triclinic C9H20Cl2N2O5Pt [P-1]
functional: r2SCAN+rVV10
occupation n_2p per N atom: 3.6
DOS-weighted average of E − E_VBM over occupied N 2p states: -5.77 eV
occupation n_1s per H atom: 0.6
DOS-weighted average of E − E_VBM over occupied H 1s states: -5.18 eV
occupation n_5d per Pt atom: 7.9
DOS-weighted average of E − E_VBM over occupied Pt 5d states: -3.21 eV

monoclinic FrV(PO4)2 [C2/m]
functional: r2SCAN+U
occupation n_3d per V atom: 2.8
DOS-weighted average of E − E_VBM over occupied V 3d states: -4.46 eV
occupation n_3p per P atom: 1.0
DOS-weighted average of E − E_VBM over occupied P 3p states: -5.05 eV
occupation n_2p per O atom: 4.9
DOS-weighted average of E − E_VBM over occupied O 2p states: -2.95 eV

rhombohedral CaZnAsCl [R-3m]
functional: r2SCAN+rVV10
occupation n_3p per Cl atom: 5.7
DOS-weighted average of E − E_VBM over occupied Cl 3p states: -4.41 eV

trigonal Na2PtC2 [P-3m1]
functional: r2SCAN
occupation n_5d per Pt atom: 9.0
DOS-weighted average of E − E_VBM over occupied Pt 5d states: -2.05 eV
occupation n_2p per C atom: 3.3
DOS-weighted average of E − E_VBM over occupied C 2p states: -4.12 eV

orthorhombic LaTaPt2Sn2 [Pmn21]
functional: r2SCAN
occupation n_5d per Pt atom: 8.8
DOS-weighted average of E − E_VBM over occupied Pt 5d states: -4.04 eV
occupation n_5s per Sn atom: 1.4
DOS-weighted average of E − E_VBM over occupied Sn 5s states: -7.63 eV
occupation n_5p per Sn atom: 2.9
DOS-weighted average of E − E_VBM over occupied Sn 5p states: -2.78 eV

tetragonal Cs4VS4 [P42/nmc]
functional: r2SCAN+rVV10
occupation n_5p per Cs atom: 6.0
DOS-weighted average of E − E_VBM over occupied Cs 5p states: -9.50 eV
occupation n_3d per V atom: 3.7
DOS-weighted average of E − E_VBM over occupied V 3d states: -2.96 eV
occupation n_3p per S atom: 5.0
DOS-weighted average of E − E_VBM over occupied S 3p states: -2.76 eV

triclinic CuNi2SbO6 [P1]
functional: r2SCAN+U
occupation n_3d per Cu atom: 9.2
DOS-weighted average of E − E_VBM over occupied Cu 3d states: -3.42 eV
occupation n_3d per Ni atom: 8.1
DOS-weighted average of E − E_VBM over occupied Ni 3d states: -3.16 eV
occupation n_5s per Sb atom: 0.7
DOS-weighted average of E − E_VBM over occupied Sb 5s states: -8.47 eV

Ti4GeBi2 [I4/mcm]
functional: r2SCAN
occupation n_3d per Ti atom: 3.0
occupied Ti 3d band centre relative to EF: -1.44 eV
occupation n_4s per Ge atom: 1.3
occupied Ge 4s band centre relative to EF: -9.60 eV
occupation n_4p per Ge atom: 3.1
occupied Ge 4p band centre relative to EF: -3.78 eV

tetragonal YCo4Sb2 [P42/mnm]
functional: r2SCAN
occupation n_4d per Y atom: 2.4
occupied Y 4d band centre relative to EF: -2.80 eV
occupation n_3d per Co atom: 7.9
occupied Co 3d band centre relative to EF: -2.23 eV
occupation n_5s per Sb atom: 1.5
occupied Sb 5s band centre relative to EF: -10.53 eV

triclinic Ba2YGaS5 [P-1]
functional: r2SCAN+rVV10
occupation n_5p per Ba atom: 6.0
DOS-weighted average of E − E_VBM over occupied Ba 5p states: -11.83 eV
occupation n_4d per Y atom: 1.7
occupation n_4s per Ga atom: 0.9
DOS-weighted average of E − E_VBM over occupied Ga 4s states: -7.56 eV
occupation n_4p per Ga atom: 1.8

orthorhombic KIn(SeO3)2 [Pnma]
functional: r2SCAN
occupation n_4p per Se atom: 2.1
DOS-weighted average of E − E_VBM over occupied Se 4p states: -4.64 eV
occupation n_2p per O atom: 4.9
DOS-weighted average of E − E_VBM over occupied O 2p states: -2.40 eV

orthorhombic HfZrBi [Pnma]
functional: r2SCAN
occupation n_6p per Bi atom: 3.6
occupied Bi 6p band centre relative to EF: -3.57 eV